Within r2SCAN+rVV10, calcite-type indium orthoborate is found to have a Fröhlich αe of 1.98, a large-polaron binding energy Ep (electrons) of 125.8 meV, a Fröhlich polaron mass for electrons of 0.653 m_0, a Fröhlich αh of 4.49, a binding energy of the large hole polaron of 295.3 meV and a static dielectric constant used in the polaron calculation of 9.5.